DFT results

DFT-PBEsol predicts that Y3AuZn2Al3 (P-62m) has a density of states within about 0.2 eV of the Fermi level of 0.475 states/eV per atom.